First-principles data

CsGaS₃ (P2₁/c) by r²SCAN+rVV10 → per-axis rms displacement of Cs atoms from equilibrium at 0 K 0.054 Å, per-axis rms displacement of Ga atoms from equilibrium at 0 K 0.048 Å, per-axis rms displacement of S atoms from equilibrium at 0 K 0.061 Å